{"compound": "CsMnRu2O8", "space_group": "P-1", "method": "r2SCAN meta-GGA", "unit cell volume (Z = 1) [Å³]": 202.4}
{"compound": "trigonal Co₂ScBa₃O₉", "space_group": "P3̄m1, trigonal", "method": "r2SCAN meta-GGA", "unit cell volume [Å³]": 190.2, "number of atoms in the cell": 15, "volume per atom [Å³]": 12.68}
{"compound": "orthorhombic Hf₂SnBaO₆", "space_group": "Pmm2, orthorhombic", "method": "DFT-LDA", "unit cell volume (10 atoms) [Å³]": 138.4}
{"compound": "orthorhombic Be₂PN₃", "space_group": "Cmc2₁, orthorhombic", "method": "vdW-DF3-opt2", "unit cell volume (24 atoms) [Å³]": 188.9, "volume per atom [Å³]": 7.871}
{"compound": "orthorhombic Sc₂GaIn₃P₆", "space_group": "C222, orthorhombic", "method": "r2SCAN meta-GGA", "unit cell volume [Å³]": 598.7, "number of formula units Z": 2}
{"compound": "tetragonal ScCuO₂", "space_group": "P4/mmm, tetragonal", "method": "RPBE+U", "unit cell volume [Å³]": 44.03, "number of formula units Z": 1, "volume per atom [Å³]": 11.01}
{"compound": "In2GaSb3N6", "space_group": "Cm", "method": "DFT (PBEsol)", "unit cell volume [Å³]": 406.8, "number of atoms in the cell": 24}
{"compound": "CaLa2Y3Te6", "space_group": "C2/m", "method": "r2SCAN+rVV10", "unit cell volume [Å³]": 742.1, "number of formula units Z": 2, "volume per atom [Å³]": 30.92}
{"compound": "Al3AsSb2", "space_group": "P-4m2", "method": "DFT (PBE)", "unit cell volume [Å³]": 334.9, "number of formula units Z": 2}
{"compound": "orthorhombic TaUCsO₆", "space_group": "Imma, orthorhombic", "method": "r2SCAN meta-GGA", "unit cell volume [Å³]": 630.0, "number of formula units Z": 4}
{"compound": "rhombohedral Nb₂HfSi₂C₅", "space_group": "R3m, rhombohedral", "method": "HISS", "unit cell volume (hexagonal axes) [Å³]": 384.3, "number of formula units Z": 3}
{"compound": "Ba5Ga5Sn", "space_group": "P-6m2", "method": "HSE06 hybrid DFT", "unit cell volume (Z = 1) [Å³]": 344.7}
{"compound": "rhombohedral LuH₂I", "space_group": "R3̄m, rhombohedral", "method": "DFT-LDA", "unit cell volume (hexagonal axes, Z = 6) [Å³]": 375.4}
{"compound": "monoclinic Mn₂CoNaO₆", "space_group": "Cm, monoclinic", "method": "DFT (PBE)", "unit cell volume [Å³]": 438.4, "number of atoms in the cell": 40}
{"compound": "Pd2CdIn5", "space_group": "Amm2", "method": "DFT (PBEsol)", "unit cell volume (16 atoms) [Å³]": 332.3}
{"compound": "rhombohedral Ga₂InB₂As₅", "space_group": "R3m, rhombohedral", "method": "HSE06 hybrid DFT", "unit cell volume (hexagonal axes) [Å³]": 602.7, "number of atoms in the cell": 30}
{"compound": "ThCr2Si2-type Ni₂KSe₂", "space_group": "I4/mmm, tetragonal", "method": "r2SCAN meta-GGA", "unit cell volume (Z = 2) [Å³]": 201.7}
{"compound": "Y2ZrSe5", "space_group": "Pnma", "method": "r2SCAN meta-GGA", "unit cell volume (Z = 4) [Å³]": 751.0}
{"compound": "rhombohedral Li₅H₄F", "space_group": "R3̄m, rhombohedral", "method": "AM05", "unit cell volume (hexagonal axes, Z = 3) [Å³]": 242.4}
{"compound": "tetragonal Hf₄ScN₄", "space_group": "I4/m, tetragonal", "method": "optB88-vdW", "unit cell volume (18 atoms) [Å³]": 233.0, "volume per atom [Å³]": 12.94}
{"compound": "CsCl-type CsI", "space_group": "Pm-3m", "method": "r2SCAN meta-GGA", "unit cell volume [Å³]": 98.04, "number of atoms in the cell": 2}
{"compound": "tetragonal Ga₂CuRh₄Mn", "space_group": "P4/mmm, tetragonal", "method": "PET-OMat-S (machine-learned potential)", "unit cell volume [Å³]": 108.8, "number of atoms in the cell": 8, "volume per atom [Å³]": 13.60}
{"compound": "monoclinic SnCu₃O₄", "space_group": "P2₁/c, monoclinic", "method": "r2SCAN+rVV10", "unit cell volume (Z = 4) [Å³]": 369.6}
{"compound": "RbGaSn", "space_group": "P63/mmc", "method": "r2SCAN+rVV10", "unit cell volume [Å³]": 206.8, "number of atoms in the cell": 6, "volume per atom [Å³]": 34.46}